According to rMS-RPBEl, Tl$_{2}$Te [P$\bar{3}$m1, #164] has a unit-cell volume of 115.8 Å³, a number of atoms in the cell of 3 and a volume per atom of 38.60 Å³.
According to r2SCAN, Ba$_{2}$CaP$_{2}$ [Ibam, #72] has a unit-cell volume (Z = 4) of 673.0 Å³ and a volume per atom of 33.65 Å³.
According to PBEsol, Co4Ge [I4/m] has a unit-cell volume of 107.6 Å³ and a number of formula units Z of 2.
According to PET-OMat-S (machine-learned potential), GeSi$_{7}$C$_{8}$ [R3m, #160] has a unit-cell volume (hexagonal axes, 48 atoms) of 513.0 Å³ and a volume per atom of 10.69 Å³.
At the SevenNet-l3i5 (machine-learned potential) level, Al$_{5}$N$_{2}$PSbAs [Cm, #8] shows a unit-cell volume of 344.8 Å³, a number of formula units Z of 2 and a volume per atom of 17.24 Å³.
According to r2SCAN+U, Na$_{4}$NiOF$_{4}$ [P4/nmm, #129] has a unit-cell volume (Z = 2) of 224.8 Å³ and a volume per atom of 11.24 Å³.
According to r2SCAN+rVV10, Cs$_{3}$HIBr [P2$_{1}$/m, #11] has a unit-cell volume (12 atoms) of 512.0 Å³.
According to MACE-MPA-0 (machine-learned potential), Sr$_{3}$VMoO$_{7}$ [I4mm, #107] has a unit-cell volume (24 atoms) of 329.5 Å³ and a volume per atom of 13.73 Å³.
At the optB88-vdW level, CTe$_{2}$ [Ibam, #72] shows a unit-cell volume of 405.5 Å³ and a number of atoms in the cell of 12.
According to PBEsol, BaZn2Al2 [P4/mmm] has a unit-cell volume (5 atoms) of 107.5 Å³.
According to PET-OMat-S (machine-learned potential), Ta2NbMoC4 [R3m] has a unit-cell volume (hexagonal axes) of 265.9 Å³ and a number of formula units Z of 3.
According to r2SCAN, HfV$_{6}$Ge$_{6}$ [P6/mmm, #191] has a unit-cell volume of 192.5 Å³ and a number of formula units Z of 1.
At the r2SCAN level, CaNb2N2 [P-3m1] shows a unit-cell volume (Z = 1) of 68.80 Å³.
At the PBE level, Li$_{2}$WO$_{4}$ [I$\bar{4}$, #82] shows a unit-cell volume of 197.3 Å³, a number of atoms in the cell of 14 and a volume per atom of 14.09 Å³.
At the PBEsol level, BaNbNiAs$_{2}$ [I$\bar{4}$m2, #119] shows a unit-cell volume of 213.7 Å³, a number of atoms in the cell of 10 and a volume per atom of 21.37 Å³.
According to LDA, GeSn$_{2}$ [I$\bar{4}$m2, #119] has a unit-cell volume of 349.6 Å³ and a number of atoms in the cell of 12.
At the HSE06 level, LaYSeS [Cm] shows a unit-cell volume of 195.0 Å³ and a number of atoms in the cell of 8.
According to MS-PBEl, Ta2Li [P21/m] has a unit-cell volume of 106.3 Å³ and a number of formula units Z of 2.
At the PBEsol level, hcp Co [P6$_{3}$/mmc, #194] shows a unit-cell volume (2 atoms) of 20.67 Å³ and a volume per atom of 10.34 Å³.
At the r2SCAN level, Cu$_{5}$Si$_{2}$ [C2/m, #12] shows a unit-cell volume of 163.9 Å³ and a number of formula units Z of 2.
At the PET-OMAD-S (machine-learned potential) level, WTiSiGe [Pmm2] shows a unit-cell volume of 119.4 Å³ and a number of atoms in the cell of 8.
According to r2SCAN+rVV10, Li4EuSb2 [R-3m] has a unit-cell volume (hexagonal axes, 21 atoms) of 467.9 Å³.
According to r2SCAN, HfVNi4 [Pmmn] has a unit-cell volume (Z = 2) of 151.3 Å³ and a volume per atom of 12.61 Å³.
According to vdW-DF2, InAl$_{3}$N$_{2}$As$_{2}$ [R3m, #160] has a unit-cell volume (hexagonal axes) of 468.5 Å³ and a number of formula units Z of 3.